Computed values

TiSnS₄ (P3m1) by PET-OMat-S+D3(BJ) (machine-learned potential) => volume of the conventional unit cell 124.4 Å³, number of formula units Z 1
K2TcF6 (P-3m1) by PET-MAD-S 1.6 (machine-learned potential) => unit cell volume 130.5 Å³, number of formula units Z 1, volume per atom 14.50 Å³
MgHgZn₂SeS₃ (Cm) by DFT (r2SCAN) => unit cell volume 362.7 Å³, number of formula units Z 2
Ti₅MoRh₄ (P4/mmm) by DFT (LDA) => unit cell volume (Z = 1) 142.8 Å³